Calculated properties

HSE06 hybrid DFT gives Ga2MnO2F4 (#136) a calculated VBM–CBM gap of 2.5 eV. r2SCAN+rVV10 with HSE06 band edges predicts that α-ThSiO4 (110)/wurtz-stannite Cu2ZnSiS4 (110), lattice match 2 has a valence band offset of ThSiO4 with respect to Cu2ZnSiS4 of -3.39 eV and a conduction band offset of ThSiO4 with respect to Cu2ZnSiS4 of 0.716 eV. r2SCAN meta-GGA gives HfGa2 in contact with AlN (0001) an interface energy E_int of 1.99 J/m2. r2SCAN meta-GGA predicts that In3Pt4Y2Si (#115) (remark: metallic, and in good metals electrons carry most of the heat) has a Pugh's ratio B/G of 4.72, a longitudinal sound velocity of 3.82 km/s, a transverse elastic wave velocity vt of 1.55 km/s, an average sound velocity of 1.76 km/s, a Debye temperature of 191 K and a κL,min of 0.51 W m⁻¹ K⁻¹. r2SCAN meta-GGA gives Yb4H4BrCl3 (#107) an atomic volume of 17 Å^3/atom. r2SCAN meta-GGA predicts that CuGd3GeS7 (#173) has an rms atomic displacement of gadolinium per Cartesian direction at 298 K of 0.088 angstrom, an rms atomic displacement of copper per Cartesian direction at 298 K of 0.108 angstrom, an rms atomic displacement of germanium per Cartesian direction at 298 K of 0.081 angstrom and an rms atomic displacement of sulfur per Cartesian direction at 298 K of 0.089 angstrom. r2SCAN meta-GGA gives Zn on In's site next to interstitial H in zinc-blende InP (F-43m) an Eb (> 0 is attractive) for Zn_In^{-} + H_i^{+} ⇌ (Zn_In–H_i)^{0} of 0.84 eV. EAM (force field) predicts that TaWCo4 (P-3m1) has a VRH shear modulus G of 69.06 GPa, a VRH Young's modulus of 186.4 GPa, a stiffness matrix element C11 of 313.7 GPa, a stiffness matrix element C12 of 158.5 GPa, a stiffness matrix element C13 of 150.1 GPa and a stiffness matrix element C33 of 318.4 GPa.